Simulation summary

Crystal  Case  Functional  Remark  Result
a-Hf–Si–N–O (18.2 at.% Hf, 18.2 at.% Si, 18.2 at.% N and 45.5 at.% O)  point defect Si_O  HSE06  this method failed its lab check in oxides; a learned potential made the glass; often metastable  standard deviation of the (+1/-1) trap level above E_V among sites 0.25 eV
amorphous AlN  S on N's site  HSE06  this method failed its lab check in oxides; a learned potential made the glass; the carrier often lies away from the defect  standard deviation of the (+2/+1) trap level above E_V among sites 0.21 eV; standard deviation of the (+1/0) trap level above E_V among sites 0.39 eV; standard deviation of the (0/-1) trap level above E_V among sites 0.37 eV; standard deviation of the (+1/-1) trap level above E_V among sites 0.32 eV
a-Sr–Ti–O (20 at.% Sr, 20 at.% Ti and 60 at.% O)  point defect H_i  HSE06  this method failed its lab check; a learned potential made the glass; the carrier often lies away from the defect  standard deviation of the (+1/0) trap level above E_V among sites 0.13 eV; standard deviation of the (0/-1) trap level above E_V among sites 0.39 eV
a-Hf–O (33.3 at.% Hf and 66.7 at.% O)  point defect In_Hf  HSE06  this method failed its lab check; a learned potential made the glass  standard deviation of the (0/-1) trap level above E_V among sites 0.19 eV; standard deviation of the (-1/-2) trap level above E_V among sites 0.25 eV; standard deviation of the (-2/-3) trap level above E_V among sites 0.40 eV; standard deviation of the (-1/-3) trap level above E_V among sites 0.28 eV
amorphous Si3N4  Br on N's site  HSE06  this method failed its lab check in oxides; a learned potential made the glass  standard deviation of the (+2/0) trap level above E_V among sites 0.39 eV
a-Hf–Si–O (16.7 at.% Hf, 16.7 at.% Si and 66.7 at.% O)  point defect Ba_Hf  HSE06  this method failed its lab check; a learned potential made the glass  standard deviation of the (0/-1) trap level above E_V among sites 0.21 eV; standard deviation of the (-1/-2) trap level above E_V among sites 0.37 eV; standard deviation of the (0/-2) trap level above E_V among sites 0.22 eV
a-La–O (40 at.% La and 60 at.% O)  point defect Ca_i  HSE06  this method failed its lab check; a learned potential made the glass; the carrier often lies away from the defect  standard deviation of the (+2/0) trap level above E_V among sites 0.12 eV
a-Zr–Al–O (18.2 at.% Zr, 18.2 at.% Al and 63.6 at.% O)  point defect P_O  HSE06  this method failed its lab check; a learned potential made the glass  standard deviation of the (+1/0) trap level above E_V among sites 0.50 eV; standard deviation of the (0/-1) trap level above E_V among sites 0.33 eV; standard deviation of the (+1/-1) trap level above E_V among sites 0.39 eV
a-Nb–O (28.6 at.% Nb and 71.4 at.% O)  point defect H_O  HSE06  this method failed its lab check; a learned potential made the glass  standard deviation of the (+1/0) trap level above E_V among sites 0.25 eV; standard deviation of the (0/-1) trap level above E_V among sites 0.17 eV
a-In–Ga–Zn–O (14.3 at.% In, 14.3 at.% Ga, 14.3 at.% Zn and 57.1 at.% O)  point defect F_O  HSE06  this method failed its lab check; a learned potential made the glass; only 2 of 6 sites gave a value  standard deviation of the (+1/-1) trap level above E_V among sites 0.03 eV
amorphous MgAl2O4  interstitial O  HSE06  this method failed its lab check; a learned potential made the glass  standard deviation of the (+1/0) trap level above E_V among sites 0.42 eV; standard deviation of the (0/-1) trap level above E_V among sites 0.56 eV; standard deviation of the (-1/-2) trap level above E_V among sites 0.31 eV; standard deviation of the (0/-2) trap level above E_V among sites 0.40 eV
amorphous TiO2  Cr on Ti's site  HSE06  this method failed its lab check; a learned potential made the glass; the carrier often lies away from the defect  standard deviation of the (-1/-2) trap level above E_V among sites 0.27 eV